crystal	space group	functional	result
TiFeIr₆	P4/mmm, No. 123	r²SCAN + SOC	orbital moment per Fe atom (M ∥ c) 0.086 Bohr magnetons
AlCrMoO₆	P4₂nm, No. 102	r²SCAN + SOC	orbital moment per Cr atom (M ∥ c) -0.027 Bohr magnetons; orbital moment per Mo atom (M ∥ c) -0.002 Bohr magnetons; local orbital moment on Cr for spin quantisation along the a axis -0.027 Bohr magnetons; local orbital moment on Mo for spin quantisation along the a axis -0.003 Bohr magnetons
Co₂Ni₅Rh₅	C2/m, No. 12	r²SCAN + SOC	Co orbital moment for magnetization along the b axis 0.080 Bohr magnetons
Sc2FeGeC	P4/mmm	r²SCAN + SOC	orbital moment per Fe atom (M ∥ c) 0.053 Bohr magnetons
ScVSn	P4/nmm, No. 129	r²SCAN + SOC	orbital moment per V atom (M ∥ c) -0.030 Bohr magnetons; local orbital moment on V for spin quantisation along the a axis -0.029 Bohr magnetons
K₃Mg₂VF₉	P-3m1, No. 164	r²SCAN + SOC	orbital moment per V atom (M ∥ c) -0.025 Bohr magnetons; local orbital moment on V for spin quantisation along the a axis -0.025 Bohr magnetons
La₂MgFeC	P4/mmm, No. 123	r²SCAN + SOC	orbital moment per Fe atom (M ∥ c) 0.047 Bohr magnetons
CrNiRh₆	P4/mmm, No. 123	r²SCAN + SOC	orbital moment per Ni atom (M ∥ c) 0.051 Bohr magnetons; local orbital moment on Ni for spin quantisation along the a axis 0.053 Bohr magnetons
TlV(SO₄)₂	R-3, No. 148	r²SCAN + SOC	orbital moment per V atom (M ∥ c) -0.028 Bohr magnetons; local orbital moment on V for spin quantisation along the a axis -0.035 Bohr magnetons
HfCrCo₄	F-43m, No. 216	r²SCAN + SOC	local orbital moment on Hf for spin quantisation along the a axis -0.015 Bohr magnetons; local orbital moment on Cr for spin quantisation along the a axis -0.037 Bohr magnetons; local orbital moment on Co for spin quantisation along the a axis 0.091 Bohr magnetons
TiFeCo2	P4/mmm	r²SCAN + SOC	orbital moment per Co atom (M ∥ c) 0.050 Bohr magnetons; local orbital moment on Co for spin quantisation along the a axis 0.051 Bohr magnetons
Hf₂CrFe₃	R-3m, No. 166	r²SCAN + SOC	orbital moment per Hf atom (M ∥ c) -0.008 Bohr magnetons; orbital moment per Cr atom (M ∥ c) -0.082 Bohr magnetons; local orbital moment on Cr for spin quantisation along the a axis -0.032 Bohr magnetons; local orbital moment on Fe for spin quantisation along the a axis 0.041 Bohr magnetons
Ti₂FeRh	Fm-3m, No. 225	r²SCAN + SOC	local orbital moment on Ti for spin quantisation along the a axis -0.012 Bohr magnetons; local orbital moment on Fe for spin quantisation along the a axis 0.019 Bohr magnetons; local orbital moment on Rh for spin quantisation along the a axis 0.018 Bohr magnetons
La₁₂Co₆Ga	Im-3, No. 204	r²SCAN + SOC	orbital moment per Co atom (M ∥ c) 0.041 Bohr magnetons; local orbital moment on La for spin quantisation along the a axis -0.003 Bohr magnetons; local orbital moment on Co for spin quantisation along the a axis 0.041 Bohr magnetons
CrOF	P21/c	r²SCAN + SOC	Cr orbital moment for magnetization along the b axis -0.025 Bohr magnetons
Mn₈Co	I4/mmm, No. 139	r²SCAN + SOC	orbital moment per Co atom (M ∥ c) 0.049 Bohr magnetons; local orbital moment on Co for spin quantisation along the a axis 0.049 Bohr magnetons
Y₂FeNi	Amm2, No. 38	r²SCAN + SOC	orbital moment per Ni atom (M ∥ c) 0.040 Bohr magnetons; Ni orbital moment for magnetization along the b axis 0.031 Bohr magnetons
WFeRhIr	I-4m2, No. 119	r²SCAN + SOC	orbital moment per Fe atom (M ∥ c) 0.087 Bohr magnetons; local orbital moment on Fe for spin quantisation along the a axis 0.068 Bohr magnetons